DFT results

Within BEEF-vdW, a (010)-oriented CdO$_{3}$Zn$_{2}$ surface (Cc) (15.1 Å thick layer) is found to have a surface IP of 5.8 eV.
Within r2SCAN+rVV10 with HSE06 band edges, Tb on Th's site in BaThBr6 (Pmma) (remark: further charges may be stable) is found to have a no-phonon line energy for electron trapping by the defect in charge state 0 of 3.02 eV, a lattice relaxation energy for electron capture by the 0 charge state of 1.09 eV, an average phonon energy for electron capture in charge state 0 of 16 meV, a lower bound on the HR factor for electron capture at charge 0 of 66.4, a classical energy barrier to non-radiative electron capture by the defect in charge state 0 of 0.86 eV and an emission maximum assuming radiative electron capture by a center of charge 0 of 1.93 eV.
the crystalline Pt$_{3}$Ta/amorphous ZrO$_{2}$ interface, with 7 O/nm² at the interface was studied in r2SCAN with HSE06 band edges (remark: a learned potential made the glass; doubtful), where its barrier height Φ$_{Bp}$ equals 2.421 eV.
Cs2TaW3O12 (C2) was studied in HSE06, where its maximum absolute local magnetic moment on W (atomic-sphere integration) equals 0.36 μB.
InSr$_{3}$Zn$_{3}$ (Cmcm) was studied in r2SCAN, where its 3d orbital population per Zn atom (occupied states) equals 10, its band center ε_3d − E$_{F}$ of occupied Zn states equals -7.39 eV, its 5s orbital population per In atom (occupied states) equals 1.6, its band center ε_5s − E$_{F}$ of occupied In states equals -5.36 eV, its 5p orbital population per In atom (occupied states) equals 3.7 and its band center ε_5p − E$_{F}$ of occupied In states equals -1.64 eV.
Within r2SCAN, the (0001) surface of HfTi3 (P63/mmc) is found to have a surface energy of 2.1 J/m^2.
Within r2SCAN, Au$_{4}$C$_{2}$Ti$_{3}$ (R$\bar{3}$m) is found to have a magnetic moment of 0.0 μB per atom.
Rh at infinite dilution in AlCo$_{2}$Si$_{2}$ (P$\bar{3}$m1) was studied in r2SCAN (remark: it replaces Co), where its dissolution enthalpy under solute-saturated conditions equals 0.84 eV and its solute-induced volume change equals 6.3 Å³ per solute atom.
Within r2SCAN+U, Y2Cr2O7 (I41/a) is found to have a mean onsite force constant of the yttrium atoms of 212 N/m, a mean onsite force constant of the chromium atoms of 325 N/m and a mean onsite force constant of the oxygen atoms of 200 N/m.
Within r2SCAN, Y6CoIn2 (Fm-3m) is found to have a colour parameter L* of 76, an a* of 0.00, a b* value of 8 and a C*$_{ab}$ of 8.
Within r2SCAN, MnNi$_{2}$Zn (Fm$\bar{3}$m) is found to have a free-carrier plasma energy without interband screening of 6.46 eV, a lowest volume plasmon energy E$_{p}$ of 14.79 eV, a negative of the ratio of the real to the imaginary part of the permittivity at 633 nm of 0.26, a total solar absorptance of an opaque surface of 38 %, a luminous transmittance of a 10 nm thick film of 31 % and a ⟨ε$_{2}$^inter⟩ (800–2500 nm) of 17.
RhC$_{6}$N$_{6}$H$_{3}$ (P$\bar{3}$1m) was studied in PET-OMat-S (machine-learned potential), where its isotropic shear modulus μ (Hill approximation) equals 22.01 GPa, its aggregate Young's modulus Y (VRH) equals 57.59 GPa, its C$_{11}$ equals 68.17 GPa, its C$_{12}$ equals 26.09 GPa, its C$_{13}$ equals 62.98 GPa and its C$_{33}$ equals 109.3 GPa.